With r2SCAN+rVV10, we obtain for Mg2WSe4 [P2, no. 3] a V/N of 24.3 Å^3/atom.
Calculations on YNiB2 [Amm2, no. 38] (P = 4 GPa) with r2SCAN+rVV10+SOC yield a V/N of 13.2 Å^3/atom.
With PBEsol, we obtain for InB4PSbAs3 [P1] a V/N of 16.1 Å^3/atom.
With AM05, we obtain for MoGaSb [I4mm] a V/N of 17.1 Å^3/atom.
With PET-MAD-S 1.6+D3(BJ) (machine-learned potential), we obtain for Ta3Nb3As3Sb2P [C2, no. 5] ((001) biaxial strain, ε = -2.25%) a V/N of 17.5 Å^3/atom.
Calculations on TiSi4C5 [I-4, no. 82] with PBEsol yield a V/N of 10.8 Å^3/atom.
Calculations on CaBi12BeTe21 [R3] with vdW-DF-cx yield a V/N of 33.3 Å^3/atom.
Calculations on BaIrIn3 [I4mm, no. 107] with r²SCAN yield a V/N of 26.9 Å^3/atom.
Calculations on Ca2NiSbO6 [Fm-3m] with HSE06 yield a V/N of 11.4 Å^3/atom.
With optPBE-vdW, we obtain for Bi2Sb2SSeTe4 [Cm] (-1% uniaxial strain along [001]) a V/N of 32.7 Å^3/atom.
Calculations on Ti6O2N [Pnnm, no. 58] with r²SCAN yield a V/N of 12.1 Å^3/atom.
Calculations on Mn3Ag5 [P2/m, no. 10] with MACE-MPA-0 (machine-learned potential) yield a V/N of 17.0 Å^3/atom.
Calculations on Sc2SbS5 [Imm2, no. 44] with r2SCAN+rVV10 yield a V/N of 22.6 Å^3/atom.
Calculations on Y11Ag4In9 [Cmmm, no. 65] with r²SCAN yield a V/N of 25.3 Å^3/atom.
With BEEF-vdW, we obtain for InAl4AsSb4 [R3m, no. 160] a V/N of 30.4 Å^3/atom.
With r2SCAN+rVV10, we obtain for FeSc2TaS6 [P3m1] a V/N of 20.4 Å^3/atom.
Calculations on Rb5ThO5 [C2/m, no. 12] with r²SCAN yield a V/N of 22.6 Å^3/atom.
Calculations on Sc13Os3Te8 [P-4n2, no. 118] with r2SCAN+rVV10 yield a V/N of 24.2 Å^3/atom.
Calculations on LiPbIrH6 [F-43m, no. 216] with LC-ωPBE yield a V/N of 10.6 Å^3/atom.
With HSE06, we obtain for CaMg2La [Immm, no. 71] a V/N of 31.6 Å^3/atom.
With CHGNet 0.3.0 (machine-learned potential), we obtain for AlAu [P-3m1] (2 + 2 superlattice) a V/N of 17.6 Å^3/atom.
Calculations on Mg3V2O5 [Immm] with r2SCAN+U yield a V/N of 9.6 Å^3/atom.
With PBEsol, we obtain for Hf2PdAs4 [P-4m2, no. 115] a V/N of 18.2 Å^3/atom.
Calculations on CuAlCrO4 [C2/c, no. 15] with r2SCAN+U yield a V/N of 9.8 Å^3/atom.